Calculated properties

With r2SCAN+rVV10, we obtain for SiSe (Imma) a number of electrons in occupied 3p states per Si atom of 2.5, a number of electrons in occupied 4p states per Se atom of 4.4 and a barycentre of the filled part of the Se 4p band referenced to the valence band edge Ev of -3.69 eV.

Calculations on CaMn4Al8 (I4/mmm) with DFT (r2SCAN) (remark: without LO-TO splitting) yield a maximum zone-center phonon frequency (no LO-TO splitting) of 373 cm-1.

With r2SCAN with HSE06 band edges, we obtain for Tm on Ca's site in Ba2CaWO6 (I4/m) (in the growth that favours it most) (remark: further charges may be stable) a defect formation energy at mid-gap of -1.79 eV.

Calculations on Y4RhAl3 (Pmm2) with DFT (r2SCAN) yield a 44 component of the elastic stiffness tensor in Voigt notation of 30.1 GPa, a 55 component of the elastic stiffness tensor in Voigt notation of 24.7 GPa and a 66 component of the elastic stiffness tensor in Voigt notation of 62.5 GPa.

Calculations on Ag2BO2F (Cmcm) with r2SCAN+SOC yield a thermoelectric power of the undoped crystal at 900 K of -498 μV K⁻¹.

With r2SCAN+rVV10, we obtain for C10H16Br6In2P2 (Pm) a K/G of 2.32, a speed of sound (longitudinal) of 2.37 km s⁻¹, a transverse sound velocity of 1.24 km s⁻¹, an average sound velocity of 1.39 km s⁻¹, a θD of 163 K and a minimum lattice thermal conductivity of 0.42 W/(m K).

Calculations on K2CdTiO4 (I-4) with DFT (PBEsol) yield a G_VRH of 12.53 GPa, a VRH Young's modulus of 34.31 GPa, an elastic stiffness c11 of 98.63 GPa, an elastic stiffness c12 of 36.03 GPa and an elastic stiffness c13 of 46.38 GPa.

With HSEsol, we obtain for Al2Tl2SSe3 (P3m1) (remark: doubtful: the gap is so narrow that the bands may be crossed or inverted) a theoretical lowest direct bandgap of 1.936 eV.

With r2SCAN+rVV10, we obtain for Fr2AgAsS4 (P-1) a theoretical bandgap of 1.87 eV.

Calculations on Ni14PtAl (Amm2) with DFT (r2SCAN) yield a magnetization of 0.64 T and a spin polarisation P(EF) of -65 %.

With DFT (r2SCAN), we obtain for Ga2Al3O8 (C2/m) (remark: metallic, and in good metals electrons carry most of the heat) a K/G of 2.22, a speed of sound (longitudinal) of 8.20 km s⁻¹, a transverse sound velocity of 4.35 km s⁻¹, an average sound velocity of 4.86 km s⁻¹, a θD of 678 K and a minimum lattice thermal conductivity of 2.1 W/(m K).

Calculations on ordered Hg0.5Cd0.5Te (P-4m2) with r2SCAN+rVV10 yield a main component Vzz of the EFG tensor at Cd of 0.23 ×10²¹ V/m², a cadmium electric field gradient (EFG) asymmetry parameter of 0.00, a main component Vzz of the EFG tensor at Te of 7.99 ×10²¹ V/m² and a tellurium electric field gradient (EFG) asymmetry parameter of 0.99.